DFT results

The point defect V_Se in Mg3ZnSe4 (P-43m, No. 215) was studied in r²SCAN+rVV10 with HSE06 band edges (remark: further charges may be stable), where its unpaired electron count at charge +2 equals 0.00, its unpaired electron count at charge 0 equals 0.00 and its unpaired electron count at charge -1 equals 1.
Within r²SCAN+rVV10 with HSE06 band edges, N on Se's site in Sr2Si2Se5 (P21/c) (site 4e at 0.09 0.08 0.94, in the growth that favours it most) (remark: further charges may be stable) is found to have a formation energy E_f of the defect with charge +1 for a Fermi level at the top of the valence band of 3.28 eV, a formation energy E_f of the defect with charge 0 for a Fermi level at the top of the valence band of 2.72 eV and a formation energy E_f of the defect with charge -1 for a Fermi level at the top of the valence band of 3.25 eV.
Within r2SCAN meta-GGA, HfZrTiPd4P4 (Pm, No. 6) is found to have a CIELAB lightness of 76, a colour parameter a* of 2, a b* coordinate in CIELAB colour space of 4 and a CIELAB chroma C* of 4.
Within r2SCAN meta-GGA, ZnTiF6 (Fm-3m) is found to have an atomic volume of 15 Å3/atom.
Within HSE06 with spin–orbit coupling, free carriers (electrons) in Ag2GeSe2S (Cmc21, No. 36) is found to have a thermoelectric power at 600 K and a carrier density of 1e+18 cm⁻³ of -349 uV/K, a thermoelectric power at 600 K and a carrier density of 1e+19 cm⁻³ of -167 uV/K and a thermoelectric power at 600 K and a carrier density of 1e+20 cm⁻³ of -53 uV/K.
BaCu(SeO4)2 (P-1) was studied in r²SCAN+U, where its atomic volume equals 14 Å3/atom.
Within r2SCAN meta-GGA, vanadium monoselenide (VSe) (Fm-3m, No. 225) (spin-paired calculation) is found to have a calculated bandgap of 0.0 eV.
K2Ga2O(BO3)2 (P321, No. 150) was studied in r2SCAN meta-GGA, where its average Bader volume of K equals 19.8 Å^3, its average Bader volume of Ga equals 8.7 Å^3, its average Bader volume of B equals 1.8 Å^3 and its average Bader volume of O equals 17.6 Å^3.
Within r²SCAN with spin–orbit coupling, barium pyrovanadate (Ba2V2O7) (P-1, No. 2) is found to have a r2SCAN band gap with spin-orbit coupling of 3.18 eV.
D019 Fe3Sn (P63/mmc) was studied in r2SCAN meta-GGA, where its optical reflectivity R at 450 nm equals 53 %, its optical reflectivity R at 550 nm equals 52 %, its optical reflectivity R at 633 nm equals 51 % and its optical reflectivity R at 650 nm equals 51 %.
The point defect Mg_Na in Na4AgF5 (Immm, No. 71) (crystallographic site 4i, (x, y, z) = (0, 0, 0.2)) was studied in r²SCAN with HSE06 band edges (remark: further charges may be stable), where its unpaired electron count at charge +1 equals 0.00 and its unpaired electron count at charge 0 equals 1.
Within HSE06 with spin–orbit coupling, holes in CaPdP2O7 (Imma) is found to have a thermoelectric power at 900 K and a carrier density of 1e+18 cm⁻³ of 716 uV/K, a thermoelectric power at 900 K and a carrier density of 1e+19 cm⁻³ of 518 uV/K, a thermoelectric power at 900 K and a carrier density of 1e+20 cm⁻³ of 318 uV/K and a thermoelectric power at 900 K and a carrier density of 1e+21 cm⁻³ of 106 uV/K.
double perovskite Ba2CoMoO6 was studied in r²SCAN+U, where its V_zz(Ba) equals 0.28 ×10²¹ V/m², its asymmetry parameter η of the Ba EFG tensor equals 0.00, its Ba NQCC (absolute value) equals 1.58 MHz, its highest-frequency Ba NQR line equals 0.791 MHz, its V_zz(Co) equals 9.69 ×10²¹ V/m² and its asymmetry parameter η of the Co EFG tensor equals 0.00.
Within r²SCAN and r²SCAN+rVV10, LaYS3 (Pnma) is found to have a wavenumber of the highest-lying longitudinal polar phonon of 367 cm⁻¹.
Sr8AsN4 (C2/m, No. 12) was studied in r²SCAN+rVV10, where its second-order elastic constant C44 equals 9.2 GPa, its second-order elastic constant C55 equals 10.9 GPa, its second-order elastic constant C66 equals 21.7 GPa, its second-order elastic constant C15 equals -2.4 GPa, its second-order elastic constant C25 equals 3.6 GPa and its second-order elastic constant C35 equals 1.5 GPa.
LaCeZn2As2O2 (P4mm, No. 99) was studied in r2SCAN meta-GGA, where its crystal binding energy relative to isolated atoms equals 4.83 eV atom⁻¹ and its density equals 6.56 g/cc.
Within r²SCAN+rVV10 with HSE06 band edges, the point defect V_O in cadmium telluromolybdate (CdMoTeO6) (P-421m, No. 113) (Wyckoff position 4e at (0.18, 0.68, 0.43)) is found to have a photoluminescence linewidth at room temperature for recombination of a valence-band hole with the defect in charge state +1 of 0.72 eV.
ScFeRh4Ga2 (P4/mmm, No. 123) was studied in r2SCAN meta-GGA, where its DOS(E_F) equals 0.20 per eV per atom.
Within BEEF-vdW, Ti4Cu3Hg (I4/mmm, No. 139) is found to have an atomic volume of 16 Å3/atom.
MnPdPt4As (P4/mmm, No. 123) was studied in r2SCAN meta-GGA, where its compression modulus equals 200 GPa.
Ca3Mg3Zn8 (Immm, No. 71) was studied in r2SCAN meta-GGA, where its mean Bader charge on calcium atoms equals 1.36 e, its mean Bader charge on magnesium atoms equals 1.06 e and its mean Bader charge on zinc atoms equals -0.91 e.
Free carriers (electrons) in ZnVAsO6 (P-31c, No. 163) was studied in HSE06 with spin–orbit coupling, where its thermoelectric power at room temperature and a carrier density of 1e+18 cm⁻³ equals -547 uV/K, its thermoelectric power at room temperature and a carrier density of 1e+19 cm⁻³ equals -351 uV/K, its thermoelectric power at room temperature and a carrier density of 1e+20 cm⁻³ equals -172 uV/K and its thermoelectric power at room temperature and a carrier density of 1e+21 cm⁻³ equals -64 uV/K.
SnGe2Si5 (P-42m, No. 111) was studied in r²SCAN0, where its calculated minimum direct energy gap equals 1.419 eV.
Mg4Ir2SnGe (P-6m2) was studied in r2SCAN meta-GGA, where its nearest-neighbour Ir–Ge distance equals 2.55 Å, its nearest-neighbour Ir–Sn distance equals 2.55 Å and its nearest-neighbour Mg–Ir distance equals 2.82 Å.